{"formula": "NaLiGeO3", "sg": "Pc, No. 7", "xc": "DFT (r2SCAN)", "cell volume (Z = 2) [Å³]": 146.9, "volume per atom [Å³]": 12.24}
{"formula": "In4Ga2PAs5", "sg": "Cm", "xc": "SevenNet-l3i5 (machine-learned potential)", "cell volume (24 atoms) [Å³]": 649.9, "volume per atom [Å³]": 27.08}
{"formula": "AuPd2Sn2Sb", "sg": "R-3m", "xc": "DFT (PBEsol)", "cell volume (hexagonal axes, 18 atoms) [Å³]": 383.8, "volume per atom [Å³]": 21.32}
{"formula": "Sr4HgI8", "sg": "Cm", "xc": "r2SCAN+rVV10", "cell volume (Z = 2) [Å³]": 1229}
{"formula": "VMo2P", "sg": "I-42m, No. 121", "xc": "DFT (r2SCAN)", "cell volume (32 atoms) [Å³]": 446.4}
{"formula": "Zr5In3", "sg": "Cmmm, No. 65", "xc": "hybrid DFT (HSE06)", "cell volume [Å³]": 355.6, "number of formula units Z": 2}
{"formula": "antifluorite lithium telluride", "xc": "RPBE+D3", "cell volume (12 atoms) [Å³]": 267.6}
{"formula": "CoB2O4", "sg": "P1", "xc": "r2SCAN+U", "cell volume [Å³]": 385.1, "number of atoms in the cell": 42}
{"formula": "Ag4SiGeS6", "sg": "Cm, No. 8", "xc": "DFT (PBEsol)", "cell volume [Å³]": 504.6, "number of atoms in the cell": 24}
{"formula": "Ti2Co3Ge", "sg": "P63/mmc", "xc": "SevenNet-0 (machine-learned potential)", "cell volume [Å³]": 154.5, "number of atoms in the cell": 12}
{"formula": "Rb2CaH2Cl2", "sg": "P4/mmm, No. 123", "xc": "PBE+D4", "cell volume [Å³]": 209.1, "number of formula units Z": 1}
{"formula": "cubic titanium dioxide", "sg": "Fm-3m, No. 225", "xc": "GFN1-xTB (tight binding)", "cell volume [Å³]": 108.6, "number of atoms in the cell": 12}
{"formula": "WMoPt2", "sg": "P4/mmm, No. 123", "xc": "MS2", "cell volume [Å³]": 59.97, "number of formula units Z": 1}
{"formula": "V2WFe", "sg": "Fm-3m", "xc": "MACE-MPA-0 (machine-learned potential)", "cell volume (Z = 4) [Å³]": 214.3, "volume per atom [Å³]": 13.39}
{"formula": "CsAcS2", "sg": "R-3m, No. 166", "xc": "SevenNet-l3i5 (machine-learned potential)", "cell volume (hexagonal axes, 12 atoms) [Å³]": 427.7, "volume per atom [Å³]": 35.64}
{"formula": "La2Rh4PdBi3", "sg": "P-4m2, No. 115", "xc": "DFT (PBEsol)", "cell volume [Å³]": 215.3, "number of formula units Z": 1}